{"compound": "C10H14B2Cl4N2O4Pd", "space_group": "P-1", "method": "r²SCAN+rVV10", "splitting of the top two valence bands [eV]": 0.01}
{"compound": "CaRb2P2O6", "space_group": "No. 166", "method": "r2SCAN", "splitting of the top two valence bands [eV]": 0.60}
{"compound": "WMo3Se4S4", "space_group": "P3m1", "method": "r²SCAN+rVV10", "splitting of the top two valence bands [eV]": 0.08}
{"compound": "Rb2HoTmS4", "space_group": "P2/m", "method": "r²SCAN+rVV10", "splitting of the top two valence bands [eV]": 0.00}
{"compound": "Rh5CsS8", "space_group": "No. 12", "method": "r2SCAN", "splitting of the top two valence bands [eV]": 0.09}
{"compound": "Al2SrSb2O7", "space_group": "No. 155", "method": "r2SCAN", "splitting of the top two valence bands [eV]": 0.66}
{"compound": "Sr4SbPBr2", "space_group": "P2/m", "method": "r²SCAN+rVV10", "splitting of the top two valence bands [eV]": 0.22}
{"compound": "Sm2Si2O7", "space_group": "P-1", "method": "r2SCAN", "splitting of the top two valence bands [eV]": 0.00}